First-principles data

Ru3WSc2 (space group P-3m1, #164) by r2SCAN meta-GGA → energy above the convex hull 6 meV per atom, E_coh per atom 6.30 eV/atom, DOS(E_F) 0.22 per eV per atom, γ_band 3.06 mJ/(mol K²), density ρ 10.21 g/cc, spin-orbit-corrected formation energy per atom -0.477 eV/atom
TaAu3S4 (space group P-43m, #215) by GGA-PBEsol → lowest zone-centre optic mode frequency (negative when imaginary) 29.22 cm^-1, direction-averaged CLTE at 300 K 10.32 ppm/°C, average Grüneisen parameter at 300 K 0.849, isobaric heat capacity at 300 K 185.28 J/(mol K), 298.15 K entropy 311.84 J/(mol K), signed birefringence (n_ε − n_ω) 0.000
Zn3Cu2Sr (space group P6/mmm, #191) by r2SCAN meta-GGA → energy above the convex hull 28 meV per atom, E_coh per atom 2.51 eV/atom, DOS(E_F) 0.53 per eV per atom, γ_band 7.56 mJ/(mol K²), density ρ 6.62 g/cc
Sc3Zn2 (space group P4/mmm) by r2SCAN meta-GGA → energy above the convex hull 29 meV per atom, E_coh per atom 3.32 eV/atom, DOS(E_F) 0.80 per eV per atom, γ_band 9.40 mJ/(mol K²), density ρ 4.44 g/cc